## tetragonal TiAu4 (No. 87)
DFT-r2SCAN results
titanium 3d density of states at the Fermi energy per eV per titanium atom: 1.25
gold 5d density of states at the Fermi energy per eV per gold atom: 0.070

## orthorhombic RhBi3 (No. 62)
r2SCAN+rVV10 results
rhodium 4d density of states at the Fermi energy per eV per rhodium atom: 0.62
bismuth 6s density of states at the Fermi energy per eV per bismuth atom: 0.035
bismuth 6p density of states at the Fermi energy per eV per bismuth atom: 0.44

## rhombohedral La3Rh7Sn2 (No. 166)
DFT-r2SCAN results
lanthanum 5d density of states at the Fermi energy per eV per lanthanum atom: 0.70
lanthanum 4f density of states at the Fermi energy per eV per lanthanum atom: 0.098
rhodium 4d density of states at the Fermi energy per eV per rhodium atom: 0.98
tin 5s density of states at the Fermi energy per eV per tin atom: 0.049
tin 5p density of states at the Fermi energy per eV per tin atom: 0.60

## orthorhombic ordered W1.5Mo1.5B2 (No. 38)
DFT-r2SCAN results
tungsten 5d density of states at the Fermi energy per eV per tungsten atom: 0.61
molybdenum 4d density of states at the Fermi energy per eV per molybdenum atom: 0.69
boron 2p density of states at the Fermi energy per eV per boron atom: 0.11